Within r²SCAN+rVV10, AgMgInSe3 (Cm) is found to have a phonon entropy at 50 K of 48.0 J/(mol K), a phonon entropy at 100 K of 104.4 J/(mol K), a phonon entropy at 200 K of 187.8 J/(mol K), a phonon entropy at 298 K of 243.0 J/(mol K), a phonon entropy at 600 K of 344.4 J/(mol K) and a phonon entropy at 1000 K of 420.0 J/(mol K).

tetragonal AuCs5Br4 (I4/mmm, No. 139) was studied in r²SCAN+rVV10, where its phonon entropy at 50 K equals 174 J/(mol K), its phonon entropy at 100 K equals 325 J/(mol K), its phonon entropy at 200 K equals 492 J/(mol K), its phonon entropy at 298 K equals 590 J/(mol K), its phonon entropy at 600 K equals 764 J/(mol K) and its phonon entropy at 1000 K equals 891 J/(mol K).

Within DFT (r2SCAN), Ba2CuIrO6 (I4/m) is found to have a phonon entropy at 50 K of 22 J/(mol K), a phonon entropy at 100 K of 75 J/(mol K), a phonon entropy at 200 K of 174 J/(mol K), a phonon entropy at 298 K of 251 J/(mol K), a phonon entropy at 600 K of 409 J/(mol K) and a phonon entropy at 1000 K of 532 J/(mol K).

Within DFT (r2SCAN), tetragonal IrMn2S4 (P4122, No. 91) is found to have a phonon entropy at 50 K of 14.7 J/(mol K), a phonon entropy at 100 K of 52.5 J/(mol K), a phonon entropy at 200 K of 129.5 J/(mol K), a phonon entropy at 298 K of 188.3 J/(mol K), a phonon entropy at 600 K of 303.1 J/(mol K) and a phonon entropy at 1000 K of 390.6 J/(mol K).

Within DFT (r2SCAN), CrB-type ScSi (Cmcm) is found to have a phonon entropy at 50 K of 1.4 J/(mol K), a phonon entropy at 100 K of 9.0 J/(mol K), a phonon entropy at 200 K of 29.2 J/(mol K), a phonon entropy at 298 K of 45.6 J/(mol K), a phonon entropy at 600 K of 78.0 J/(mol K) and a phonon entropy at 1000 K of 103.0 J/(mol K).

orthorhombic CuHo2KSe4 (Cmcm, No. 63) was studied in r²SCAN+rVV10, where its phonon entropy at 50 K equals 43.2 J/(mol K), its phonon entropy at 100 K equals 124.0 J/(mol K), its phonon entropy at 200 K equals 241.6 J/(mol K), its phonon entropy at 298 K equals 317.6 J/(mol K), its phonon entropy at 600 K equals 454.4 J/(mol K) and its phonon entropy at 1000 K equals 555.2 J/(mol K).

Within DFT (r2SCAN), wurtz-stannite copper zinc silicon sulfide (Cu2ZnSiS4) is found to have a phonon entropy at 50 K of 22.4 J/(mol K), a phonon entropy at 100 K of 69.6 J/(mol K), a phonon entropy at 200 K of 156.8 J/(mol K), a phonon entropy at 298 K of 222.4 J/(mol K), a phonon entropy at 600 K of 352.0 J/(mol K) and a phonon entropy at 1000 K of 452.0 J/(mol K).

Within DFT (r2SCAN), orthorhombic Sn2Sr3Ba (Pmc21, No. 26) is found to have a phonon entropy at 50 K of 60.6 J/(mol K), a phonon entropy at 100 K of 139.2 J/(mol K), a phonon entropy at 200 K of 235.8 J/(mol K), a phonon entropy at 298 K of 294.0 J/(mol K), a phonon entropy at 600 K of 397.8 J/(mol K) and a phonon entropy at 1000 K of 474.0 J/(mol K).

monoclinic ZrGeF6 (P2/c, No. 13) was studied in r²SCAN+rVV10, where its phonon entropy at 50 K equals 16.8 J/(mol K), its phonon entropy at 100 K equals 54.4 J/(mol K), its phonon entropy at 200 K equals 132.8 J/(mol K), its phonon entropy at 298 K equals 195.2 J/(mol K), its phonon entropy at 600 K equals 322.4 J/(mol K) and its phonon entropy at 1000 K equals 421.6 J/(mol K).

Within DFT (r2SCAN), orthorhombic Hf2CuLaN4 (Cmcm, No. 63) is found to have a phonon entropy at 50 K of 15.2 J/(mol K), a phonon entropy at 100 K of 53.6 J/(mol K), a phonon entropy at 200 K of 127.2 J/(mol K), a phonon entropy at 298 K of 185.6 J/(mol K), a phonon entropy at 600 K of 309.6 J/(mol K) and a phonon entropy at 1000 K of 407.2 J/(mol K).

rhombohedral NdBa2SbO6 (R-3, No. 148) was studied in DFT (r2SCAN), where its phonon entropy at 50 K equals 28 J/(mol K), its phonon entropy at 100 K equals 86 J/(mol K), its phonon entropy at 200 K equals 187 J/(mol K), its phonon entropy at 298 K equals 264 J/(mol K), its phonon entropy at 600 K equals 420 J/(mol K) and its phonon entropy at 1000 K equals 543 J/(mol K).

monoclinic strontium tantalum oxynitride (SrTaO2N) (Cc, No. 9) was studied in DFT (r2SCAN), where its phonon entropy at 50 K equals 8.5 J/(mol K), its phonon entropy at 100 K equals 32.5 J/(mol K), its phonon entropy at 200 K equals 78.5 J/(mol K), its phonon entropy at 298 K equals 115.0 J/(mol K), its phonon entropy at 600 K equals 191.5 J/(mol K) and its phonon entropy at 1000 K equals 252.5 J/(mol K).

Within DFT (r2SCAN), BiIn2IrO8 (Cmmm) is found to have a phonon entropy at 50 K of 18 J/(mol K), a phonon entropy at 100 K of 65 J/(mol K), a phonon entropy at 200 K of 163 J/(mol K), a phonon entropy at 298 K of 246 J/(mol K), a phonon entropy at 600 K of 426 J/(mol K) and a phonon entropy at 1000 K of 572 J/(mol K).

Within DFT (r2SCAN), La2ScCrS6 (P21/c) is found to have a phonon entropy at 50 K of 27 J/(mol K), a phonon entropy at 100 K of 90 J/(mol K), a phonon entropy at 200 K of 210 J/(mol K), a phonon entropy at 298 K of 297 J/(mol K), a phonon entropy at 600 K of 463 J/(mol K) and a phonon entropy at 1000 K of 589 J/(mol K).

Within r²SCAN+U, triclinic VSb3P6O24 (P1, No. 1) is found to have a phonon entropy at 50 K of 31 J/(mol K), a phonon entropy at 100 K of 122 J/(mol K), a phonon entropy at 200 K of 333 J/(mol K), a phonon entropy at 298 K of 524 J/(mol K), a phonon entropy at 600 K of 969 J/(mol K) and a phonon entropy at 1000 K of 1360 J/(mol K).

In experiments on Ca3N2 (Ia-3), the standard entropy is 25 cal/(mol K) (298 K). monoclinic calcium nitride (Ca3N2) (C2/m, No. 12) was studied in DFT (r2SCAN), where its phonon entropy at 50 K equals 7.5 J/(mol K), its phonon entropy at 100 K equals 29.5 J/(mol K), its phonon entropy at 200 K equals 79.5 J/(mol K), its phonon entropy at 298 K equals 119.0 J/(mol K), its phonon entropy at 600 K equals 199.5 J/(mol K) and its phonon entropy at 1000 K equals 261.5 J/(mol K).

tetragonal Al4Ba (I4/mmm, No. 139) was studied in DFT (r2SCAN), where its phonon entropy at 50 K equals 13.5 J/(mol K), its phonon entropy at 100 K equals 47.0 J/(mol K), its phonon entropy at 200 K equals 108.5 J/(mol K), its phonon entropy at 298 K equals 152.0 J/(mol K), its phonon entropy at 600 K equals 235.5 J/(mol K) and its phonon entropy at 1000 K equals 298.5 J/(mol K).

trigonal FeLaTeO6 (P-31c, No. 163) was studied in r²SCAN+U, where its phonon entropy at 50 K equals 13.5 J/(mol K), its phonon entropy at 100 K equals 46.8 J/(mol K), its phonon entropy at 200 K equals 116.1 J/(mol K), its phonon entropy at 298 K equals 177.3 J/(mol K), its phonon entropy at 600 K equals 310.5 J/(mol K) and its phonon entropy at 1000 K equals 420.3 J/(mol K).

trigonal GaInMnF6 (P312, No. 149) was studied in r²SCAN+U, where its phonon entropy at 50 K equals 44.1 J/(mol K), its phonon entropy at 100 K equals 100.8 J/(mol K), its phonon entropy at 200 K equals 198.0 J/(mol K), its phonon entropy at 298 K equals 270.9 J/(mol K), its phonon entropy at 600 K equals 415.8 J/(mol K) and its phonon entropy at 1000 K equals 527.4 J/(mol K).

trigonal Ca2H3Br (P-3m1, No. 164) was studied in DFT (r2SCAN), where its phonon entropy at 50 K equals 12.0 J/(mol K), its phonon entropy at 100 K equals 40.2 J/(mol K), its phonon entropy at 200 K equals 85.8 J/(mol K), its phonon entropy at 298 K equals 120.0 J/(mol K), its phonon entropy at 600 K equals 197.4 J/(mol K) and its phonon entropy at 1000 K equals 265.2 J/(mol K).

orthorhombic Ga2InN3 (Cmc21, No. 36) was studied in DFT (r2SCAN), where its phonon entropy at 50 K equals 6.0 J/(mol K), its phonon entropy at 100 K equals 26.4 J/(mol K), its phonon entropy at 200 K equals 70.2 J/(mol K), its phonon entropy at 298 K equals 108.6 J/(mol K), its phonon entropy at 600 K equals 196.2 J/(mol K) and its phonon entropy at 1000 K equals 268.2 J/(mol K).

monoclinic C4H12Cl2FeO4 (P21/c, No. 14) was studied in r²SCAN+rVV10, where its phonon entropy at 50 K equals 30 J/(mol K), its phonon entropy at 100 K equals 90 J/(mol K), its phonon entropy at 200 K equals 196 J/(mol K), its phonon entropy at 298 K equals 283 J/(mol K), its phonon entropy at 600 K equals 494 J/(mol K) and its phonon entropy at 1000 K equals 702 J/(mol K).

orthorhombic TiAg2BaS4 (I222, No. 23) was studied in DFT (r2SCAN), where its phonon entropy at 50 K equals 60.0 J/(mol K), its phonon entropy at 100 K equals 132.8 J/(mol K), its phonon entropy at 200 K equals 237.6 J/(mol K), its phonon entropy at 298 K equals 308.0 J/(mol K), its phonon entropy at 600 K equals 441.6 J/(mol K) and its phonon entropy at 1000 K equals 542.4 J/(mol K).

Within DFT (r2SCAN), monoclinic MgCa2SbO6 (P21/c, No. 14) is found to have a phonon entropy at 50 K of 10 J/(mol K), a phonon entropy at 100 K of 48 J/(mol K), a phonon entropy at 200 K of 135 J/(mol K), a phonon entropy at 298 K of 209 J/(mol K), a phonon entropy at 600 K of 363 J/(mol K) and a phonon entropy at 1000 K of 486 J/(mol K).

tetragonal AgMnLa2As2O2 (P-4m2, No. 115) was studied in DFT (r2SCAN), where its phonon entropy at 50 K equals 36.0 J/(mol K), its phonon entropy at 100 K equals 99.2 J/(mol K), its phonon entropy at 200 K equals 200.0 J/(mol K), its phonon entropy at 298 K equals 270.4 J/(mol K), its phonon entropy at 600 K equals 403.2 J/(mol K) and its phonon entropy at 1000 K equals 504.0 J/(mol K).

Within r²SCAN+U, monoclinic CrSc2MnO6 (P21/c, No. 14) is found to have a phonon entropy at 50 K of 5 J/(mol K), a phonon entropy at 100 K of 27 J/(mol K), a phonon entropy at 200 K of 95 J/(mol K), a phonon entropy at 298 K of 160 J/(mol K), a phonon entropy at 600 K of 308 J/(mol K) and a phonon entropy at 1000 K of 429 J/(mol K).

Within r²SCAN+rVV10, monoclinic Ca6Se5 (C2/m, No. 12) is found to have a phonon entropy at 50 K of 36 J/(mol K), a phonon entropy at 100 K of 130 J/(mol K), a phonon entropy at 200 K of 283 J/(mol K), a phonon entropy at 298 K of 385 J/(mol K), a phonon entropy at 600 K of 572 J/(mol K) and a phonon entropy at 1000 K of 711 J/(mol K).

Nb3Al2N (P4132) was studied in DFT (r2SCAN), where its phonon entropy at 50 K equals 4.8 J/(mol K), its phonon entropy at 100 K equals 28.8 J/(mol K), its phonon entropy at 200 K equals 86.4 J/(mol K), its phonon entropy at 298 K equals 133.2 J/(mol K), its phonon entropy at 600 K equals 228.0 J/(mol K) and its phonon entropy at 1000 K equals 302.4 J/(mol K).

In the lab, MgTe (P63mc) shows a standard entropy of 74.5 J/(mol K) (hexagonal, 298 K). wurtzite magnesium telluride (MgTe) (P63mc, No. 186) was studied in r²SCAN+rVV10, where its phonon entropy at 50 K equals 13.6 J/(mol K), its phonon entropy at 100 K equals 31.2 J/(mol K), its phonon entropy at 200 K equals 57.8 J/(mol K), its phonon entropy at 298 K equals 75.8 J/(mol K), its phonon entropy at 600 K equals 109.6 J/(mol K) and its phonon entropy at 1000 K equals 134.8 J/(mol K).

Within r²SCAN+rVV10, rhombohedral hafnium nitride iodide (HfNI) (R-3m, No. 166) is found to have a phonon entropy at 50 K of 9.6 J/(mol K), a phonon entropy at 100 K of 30.6 J/(mol K), a phonon entropy at 200 K of 63.3 J/(mol K), a phonon entropy at 298 K of 86.7 J/(mol K), a phonon entropy at 600 K of 134.1 J/(mol K) and a phonon entropy at 1000 K of 171.0 J/(mol K).

Within DFT (r2SCAN), half-Heusler IrTiAs is found to have a phonon entropy at 50 K of 6.3 J/(mol K), a phonon entropy at 100 K of 24.9 J/(mol K), a phonon entropy at 200 K of 61.5 J/(mol K), a phonon entropy at 298 K of 87.9 J/(mol K), a phonon entropy at 600 K of 137.7 J/(mol K) and a phonon entropy at 1000 K of 175.5 J/(mol K).

Within r²SCAN+U, orthorhombic cobalt sesquioxide (Co2O3) (Pbca, No. 61) is found to have a phonon entropy at 50 K of 1.0 J/(mol K), a phonon entropy at 100 K of 6.0 J/(mol K), a phonon entropy at 200 K of 28.5 J/(mol K), a phonon entropy at 298 K of 55.0 J/(mol K), a phonon entropy at 600 K of 123.0 J/(mol K) and a phonon entropy at 1000 K of 182.0 J/(mol K).